Q: What does WC give for CaUSi₄ (I-4m2) (1 + 1 superlattice)?
A: The near-Fermi-level density of states (DOS, window half-width ≈ 0.4 eV) is 1.155 states/eV per atom, the spin polarisation in the vicinity of the Fermi level is 36.55 % and the largest local spin magnetic moment μ_spin is 1.646 μB.

Task: estimate the r2SCAN result for CaFe2Si2 (I4/mmm).
Answer: bulk elastic modulus 94 GPa

Task: estimate the r2SCAN+rVV10 with HSE06 band edges result for Fm-3m BaTe(100) on Cmce P(010).
Answer: hole barrier from BaTe into P -0.356 eV and electron barrier from P into BaTe 1.29 eV

Task: estimate the r2SCAN result for Zr₂BiSb₂ (P4/mbm).
Answer: real part of the relative permittivity at 633 nm 4.4 and imaginary permittivity ε″ at 633 nm 20

Q: What does r2SCAN give for Mn₁₁Pb₂As₆ (P-3m1)?
A: The ρ is 6.69 g/cm3, the ΔE vs. competing phases is 64 meV per atom, the cohesion energy is 3.35 eV per atom and the density of states at the Fermi energy is 0.34 per eV per atom.

Q: What does LDA give for YRu₂GeP (I4mm)?
A: The calculated bandgap energy is 0.00 eV.

Task: estimate the r2SCAN + SOC result for Zn2AuInS4 (I-42m).
Answer: VB spin splitting 0.00 meV, valence-band linear Rashba/Dresselhaus spin-splitting coefficient 0.16 eV Å, energy separation of the spin-split conduction bands 0.00 meV and linear spin-splitting coefficient of the conduction band 0.06 eV Å

Q: What does r2SCAN give for Mn₂CuAu₆ (P4₂/mnm)?
A: The volume magnetization μ_0M is 0.69 T and the spin polarization at the Fermi level is -3 %.

Task: estimate the r2SCAN result for Na₃Y₃TcO₈ (R-3m).
Answer: E(VB) − E(VB−1) in the spin channel of the valence-band maximum 0.09 eV

Q: What does r2SCAN give for SrCa₂Ag₂Ge₂ (R-3m)?
A: The abs(C_Q) for Ca is 1.14 MHz, the max. NQR freq. (Ca) is 0.245 MHz, the electric field gradient (EFG) V_zz at silver nuclei is 17.8 ×10²¹ V/m², the η_Q(Ag) is 0.00, the electric field gradient (EFG) V_zz at germanium nuclei is 0.74 ×10²¹ V/m² and the η_Q(Ge) is 0.00.

Q: What does HSE06 give for Co₂PtAl₃ (Cmmm)?
A: The formation energy is -0.64 eV per atom.

Q: What does r2SCAN give for SrMg₂GaSi (I4mm)?
A: The absorption cross section per unit volume of a small sphere in water from 400 to 700 nm is 16 μm²/μm³ and the absorption cross section per unit volume of a small sphere in water from 700 to 1350 nm is 6.9 μm²/μm³.

Q: What does r2SCAN give for Sr2YRuO6 (P21/c)?
A: The mean coefficient of linear thermal expansion at 100 K is 4.1 ppm/K, the mean coefficient of linear thermal expansion at 200 K is 6.8 ppm/K, the mean coefficient of linear thermal expansion at 300 K is 8.1 ppm/K, the mean coefficient of linear thermal expansion at 400 K is 8.7 ppm/K, the mean coefficient of linear thermal expansion at 500 K is 9.1 ppm/K and the mean coefficient of linear thermal expansion at 700 K is 9.5 ppm/K.

Task: estimate the r2SCAN result for NiRu₃P₂ (Pmc2₁).
Answer: density of electronic states at ε_F 0.77 per eV per atom

Task: estimate the r2SCAN result for BaSi(PO4)2 (C2/m).
Answer: slope of the VB edge energy vs. temperature at T = 300 K in a fixed cell 0.42 meV/K, zero-point shift ΔE_VBM without lattice expansion 380 meV and valence band edge shift at 300 K (fixed lattice) 453 meV

Task: estimate the r2SCAN result for Sc2Ge2O7 (Fd-3m) (remark: has imaginary modes).
Answer: ε_inf 4.40, n 2.10, birefringence 0.000, reflectance in the transparent region below the gap 0.126, α_el 14.1 Å³ per formula unit and maximum polar LO phonon wavenumber 776 cm^-1
In experiments on Sc2Ge2O7 (C2/m), the refractive index is 1.847.

Q: What does r2SCAN give for ScCrMn (Amm2)?
A: The net spin moment is 0.00 μB/atom.

Task: estimate the r2SCAN result for Ag₂CdSiO₄ (I-4).
Answer: bulk elastic modulus 102 GPa

Q: What does r2SCAN give for Ti₆IrCo (100) (I4/mmm) (8.5 Å film) (remark: doubtful)?
A: The surface energy is 1.97 J m⁻².

Task: estimate the r2SCAN+U result for SrLa₇Mn₈O₂₄ (Pm-3m).
Answer: calculated bandgap energy 0.00 eV

Task: estimate the r2SCAN result for AgCdCr₄Se₈ (F-43m).
Answer: electric field gradient (EFG) V_zz at silver nuclei 0.00 ×10²¹ V/m², electric field gradient (EFG) V_zz at cadmium nuclei 0.00 ×10²¹ V/m², electric field gradient (EFG) V_zz at chromium nuclei -0.88 ×10²¹ V/m², η_Q(Cr) 0.00, abs(C_Q) for Cr 3.20 MHz and max. NQR freq. (Cr) 1.60 MHz

Q: What does r2SCAN+U give for BaCaVF₆ (P-31c)?
A: The site-resolved magnetic moment (V) is 2.28 μB.

Task: estimate the rVV10 result for Zn3GaAlS6 (R3m).
Answer: lowest zone-centre optic mode frequency (negative when imaginary) 36.85 cm^-1

Task: estimate the r2SCAN+rVV10 result for C₈H₉NO₃ (P-1).
Answer: distance between the nearest hydrogen and nitrogen atoms 1.02 Å, distance between the nearest carbon and hydrogen atoms 1.08 Å, distance between the nearest carbon and oxygen atoms 1.22 Å and shortest C–C distance 1.35 Å